Calculations on orthorhombic Hf2N2S (Immm, orthorhombic) with HSE06+D3 yield a net magnetization of 0.00 Bohr magnetons per atom.
Calculations on tetragonal AgHg6AlTe8 (P-42m, tetragonal) with r2SCAN+rVV10 yield a net magnetization of 0.00 Bohr magnetons per atom.
Calculations on rhombohedral MgV3Fe8 (R3m, rhombohedral) (lattice parameters set to MgTa3Fe8 values) with BEEF-vdW (remark: doubtful) yield a net magnetization of 0.83 Bohr magnetons per atom.
With r²SCAN, we obtain for tetragonal Ba5P (P4/mmm, tetragonal) a net magnetization of 0.00 Bohr magnetons per atom.
Calculations on monoclinic Y2Cr2C3 (C2/m, monoclinic) with r²SCAN yield a net magnetization of 0.00 Bohr magnetons per atom.
With r²SCAN, we obtain for cubic Mn7Co (Im-3m, cubic) a net magnetization of 0.71 Bohr magnetons per atom.
Calculations on Ca4NpN4 (C2/m) with r²SCAN yield a net magnetization of 0.00 Bohr magnetons per atom.
With r2SCAN+rVV10, we obtain for triclinic C10H14F6N2O4V2 (P-1, triclinic) a net magnetization of 0.03 Bohr magnetons per atom.
With r2SCAN+U, we obtain for monoclinic YFeO3 (yttrium orthoferrite) (C2/m, monoclinic) a net magnetization of 0.00 Bohr magnetons per atom.
With HSE06+D3(BJ), we obtain for VWS3Se (P3m1) (at 2 GPa) a net magnetization of 0.17 Bohr magnetons per atom.
With BEEF-vdW, we obtain for hexagonal MnZn2Al6 (P-62c, hexagonal) a net magnetization of 0.14 Bohr magnetons per atom.
With r2SCAN+rVV10, we obtain for monoclinic Rb2Ac2NpS6 (C2/m, monoclinic) a net magnetization of 0.27 Bohr magnetons per atom.
With r²SCAN, we obtain for hexagonal YIr3B2 (P6/mmm, hexagonal) a net magnetization of 0.00 Bohr magnetons per atom.
With r²SCAN, we obtain for tetragonal ThCr2Si2 (I4/mmm, tetragonal) a net magnetization of 0.00 Bohr magnetons per atom.
With r2SCAN+U, we obtain for rhombohedral Cs2KVF6 (R-3m, rhombohedral) a net magnetization of 0.20 Bohr magnetons per atom.
With HISS, we obtain for trigonal SrMn2As2 (P-3m1, trigonal) (remark: not the ground state; doubtful: it relaxed to a cell whose proportions differ from the given one's by over 8%) a net magnetization of 2.00 Bohr magnetons per atom.